## ordered ZnSe0.5S0.5 in Pca21, light: 405, lifetime: 1, gap: HSE06, bands: semilocal, shift: -0.2
a photovoltaic cell's simulation (drift-diffusion from r²SCAN+rVV10 and HSE06, with an input set by hand) results
remark: with an input set by hand
PCE under a 405 nm laser: 63.6 %
open-circuit photovoltage under laser excitation at 405 nm: 2.25 V
I_sc per watt of incident laser power at 405 nm: 317 mA/W
FF (laser, λ = 405 nm): 89 %